Within DFT-r2SCAN, intermetallic Ca2MgAu3Al4 (space group P-4m2) is found to have a mean atomic volume of 20.5 Å³ per atom.
Mg2SSe (space group I-42d) was studied in DFT-PBEsol, where its mean atomic volume equals 24.3 Å³ per atom.
intermetallic ZrTiNi4 (space group F-43m) was studied in DFT-r2SCAN, where its mean atomic volume equals 13.0 Å³ per atom.
Within vdW-DF2, CsCuCdSeS (space group C2/m) is found to have a mean atomic volume of 31.9 Å³ per atom.